Calculated properties

| Formula | Symmetry | Case | Functional | Remark | Result |
|---|---|---|---|---|---|
| lutetium nickel oxide LuNi7O12 | Im-3 | - | r²SCAN+U | - | number of 2p electrons per oxygen atom in filled states 5.0; E_F-referenced center of mass of the occupied O 2p partial DOS -3.72 eV |
| a-Ti–O (33.3 at.% Ti and 66.7 at.% O) | - | Os_Ti, ⟨…⟩ over sites | HSE06 hybrid DFT | this method missed its lab check; a learned potential made the glass | E_t − E_V, vertical transition 0 → +1 1.77 eV; 0 → +1 charge transition level below the conduction band bottom, atoms fixed in the relaxed structure of charge state 0 2.47 eV; E_t − E_V, vertical transition 0 → -1 3.96 eV; 0 → -1 charge transition level below the conduction band bottom, atoms fixed in the relaxed structure of charge state 0 0.28 eV; E_t − E_V, vertical transition -1 → 0 2.45 eV; -1 → 0 charge transition level below the conduction band bottom, atoms fixed in the relaxed structure of charge state -1 1.79 eV |
| Rh2Co3Ni | P3m1 | (11-20) surface, 3.9 Å film | DFT (PBEsol) | - | surface energy σ 2.8 J/m² |
| Pb4SeCl6 | Cm | - | r²SCAN+rVV10 | - | E_hull 28 meV/atom; atomisation energy per atom 3.38 eV atom⁻¹; mass per unit volume 6.34 g/cc; formation enthalpy with spin-orbit coupling -1.188 eV atom⁻¹ |
| Al0.75In0.25Sb/Ga0.625In0.375Sb interface grown on Al0.75In0.25Sb(110) | - | - | HSE06+SOC | - | ΔE_c (second layer relative to the first layer) -0.791 eV; ΔE_v (first layer relative to the second layer) -0.352 eV; computed band gap E_g of the first layer 1.415 eV; computed band gap E_g of the second layer 0.271 eV |
| Ra2YSbO6 | Fm-3m | - | r2SCAN meta-GGA | - | lowest q = 0 optical phonon frequency ν_opt (minus sign if imaginary) 89.55 1/cm; mean clamped-ion dielectric constant 4.031; orientationally averaged refractive index in the long-wavelength limit 2.008; optical anisotropy Δn (n_e − n_o) 0.000 |
| CaVF5 | P21/c | - | r²SCAN+U | - | Ca-site V_zz -2.04 ×10²¹ V/m²; η_Q(Ca) 0.51; magnitude of the Ca quadrupole coupling constant 2.01 MHz; highest Ca NQR frequency 0.420 MHz; V-site V_zz -7.54 ×10²¹ V/m²; η_Q(V) 0.12 |
| CH8AsN3O4 | P2_1/c | - | r²SCAN+SOC | - | spin splitting of the valence band 0.00 meV; valence-band spin-splitting strength α_v 0.00 eV Å; spin-orbit-induced spin splitting in the conduction band 0.00 meV; spin-splitting strength α in the conduction band 0.00 eV Å |